GaCr4 in I4/m, no. 87 by r2SCAN => unit-cell volume (10 atoms) 117.9 Å³
GaSrP in Pnma, no. 62 by r2SCAN => unit-cell volume 292.0 Å³, number of atoms in the cell 12
CdGePAs in Cc, no. 9 by HSE06 => unit-cell volume (16 atoms) 381.3 Å³
Al7Ga2Ag2YS16 in C2, no. 5 by HSE06 => unit-cell volume 1262 Å³, number of formula units Z 2
AlCuSSe in Cc, no. 9 by LDA => unit-cell volume 308.3 Å³, number of formula units Z 4
FeK2IO6 in R3, no. 146 by r2SCAN => unit-cell volume (hexagonal axes) 443.1 Å³, number of atoms in the cell 30
Ir5Mn in Cmmm, no. 65 by r2SCAN => unit-cell volume 168.4 Å³, number of formula units Z 2
stannite CdCu2GeTe4 by LDA => unit-cell volume (Z = 2) 444.9 Å³
Ni2AgBaF7 in Imma, no. 74 by PBE+U => unit-cell volume 645.5 Å³, number of formula units Z 4
Al2Mo3V3C4 in P-3m1, no. 164 by r²SCAN+SOC => unit-cell volume 140.0 Å³, number of atoms in the cell 12
MoMnN2 in P-6m2, no. 187 by SevenNet-l3i5 (machine-learned potential) => unit-cell volume 75.85 Å³, number of formula units Z 2
Sn2Ba6NF in Fm-3m, no. 225 by r²SCAN+rVV10 => unit-cell volume (40 atoms) 1327 Å³